DFT results

1. Pb2InTaO6 (I4/m, No. 87): MACE-MPA-0 (machine-learned potential) cell volume 283.2 Å³, number of atoms in the cell 20
2. Sr23CaHf4O32 (Cmmm, No. 65): r2SCAN0 cell volume V (120 atoms) 2042 Å³